{"compound": "hexagonal TaHfC2", "space_group": "P63mc, no. 186", "method": "PBE", "volume of the conventional unit cell (8 atoms) [Å³]": 117.5}
{"compound": "monoclinic RbKCoO3", "space_group": "P21/m, no. 11", "method": "r²SCAN+U", "volume of the conventional unit cell [Å³]": 226.3, "number of atoms in the cell": 12, "volume per atom [Å³]": 18.86}
{"compound": "orthorhombic nickel titanate", "space_group": "Imm2, no. 44", "method": "r²SCAN", "volume of the conventional unit cell [Å³]": 104.1, "number of formula units Z": 2, "volume per atom [Å³]": 10.41}
{"compound": "BSb", "space_group": "F-43m", "method": "PBE", "volume of the conventional unit cell [Å³]": 146.4, "number of formula units Z": 4}
{"compound": "monoclinic Mg16HfTi7O32", "space_group": "C2, no. 5", "method": "r²SCANh", "volume of the conventional unit cell [Å³]": 1204, "number of formula units Z": 2}
{"compound": "orthorhombic PbNb6O16", "space_group": "Amm2, no. 38", "method": "r²SCAN", "volume of the conventional unit cell [Å³]": 597.9, "number of atoms in the cell": 46}
{"compound": "cubic YMnAl3", "space_group": "Pm-3m, no. 221", "method": "WC", "volume of the conventional unit cell [Å³]": 91.98, "number of atoms in the cell": 5}
{"compound": "AlSBr", "space_group": "Pna21", "method": "HSE06+D3", "volume of the conventional unit cell [Å³]": 978.5, "number of atoms in the cell": 36, "volume per atom [Å³]": 27.18}
{"compound": "tetragonal SrMg2ZnGa", "space_group": "I4mm, no. 107", "method": "PBEsol", "volume of the conventional unit cell [Å³]": 235.3, "number of atoms in the cell": 10, "volume per atom [Å³]": 23.53}
{"compound": "monoclinic Lu2SbSe3I3", "space_group": "Cm, no. 8", "method": "rev-vdW-DF2", "volume of the conventional unit cell (18 atoms) [Å³]": 610.9}
{"compound": "tetragonal Sr4Mg3Ag", "space_group": "P4/mmm, no. 123", "method": "r²SCAN+rVV10", "volume of the conventional unit cell [Å³]": 274.5, "number of atoms in the cell": 8, "volume per atom [Å³]": 34.31}
{"compound": "triclinic Al4GaN3As2", "space_group": "P1, no. 1", "method": "r²SCAN", "volume of the conventional unit cell (10 atoms) [Å³]": 145.4, "volume per atom [Å³]": 14.54}
{"compound": "Bi3Te4", "space_group": "R-3m", "method": "r²SCAN+rVV10", "volume of the conventional unit cell (hexagonal axes) [Å³]": 723.9, "number of atoms in the cell": 21}
{"compound": "monoclinic Na3HoI6", "space_group": "C2, no. 5", "method": "r²SCAN+rVV10", "volume of the conventional unit cell (20 atoms) [Å³]": 744.0, "volume per atom [Å³]": 37.20}
{"compound": "hexagonal InSH", "space_group": "P-6m2, no. 187", "method": "PET-OMAD-S (machine-learned potential)", "volume of the conventional unit cell (3 atoms) [Å³]": 42.49}
{"compound": "Fe2Co", "space_group": "I4/mmm", "method": "HSE06", "volume of the conventional unit cell [Å³]": 71.84, "number of atoms in the cell": 6}
{"compound": "tetragonal CoNiSi4", "space_group": "P4/mmm, no. 123", "method": "MACE-MPA-0 (machine-learned potential)", "volume of the conventional unit cell [Å³]": 78.82, "number of atoms in the cell": 6}
{"compound": "trigonal Ga6PAs5", "space_group": "P3m1, no. 156", "method": "GFN1-xTB (tight binding)", "volume of the conventional unit cell (Z = 1) [Å³]": 285.6}
{"compound": "triclinic Fe(C4H4N8)(SCN)2·2H2O", "space_group": "P-1, no. 2", "method": "r²SCAN+rVV10", "volume of the conventional unit cell [Å³]": 317.0, "number of formula units Z": 1}
{"compound": "hexagonal SrNi2Al9", "space_group": "P6/mmm, no. 191", "method": "r²SCAN", "volume of the conventional unit cell [Å³]": 209.5, "number of atoms in the cell": 12, "volume per atom [Å³]": 17.46}
{"compound": "BeMn3O4", "space_group": "P-43m", "method": "r²SCAN+U", "volume of the conventional unit cell (8 atoms) [Å³]": 89.84}
{"compound": "AlB2-type hafnium diboride", "space_group": "P6/mmm, no. 191", "method": "r²SCAN", "volume of the conventional unit cell (Z = 1) [Å³]": 29.64, "volume per atom [Å³]": 9.882}
{"compound": "monoclinic GdBi2I4Br", "space_group": "P21/m, no. 11", "method": "r²SCAN+rVV10", "volume of the conventional unit cell (Z = 2) [Å³]": 617.6}
{"compound": "monoclinic Zn4MnS5", "space_group": "Cm, no. 8", "method": "r²SCAN", "volume of the conventional unit cell (Z = 2) [Å³]": 399.0}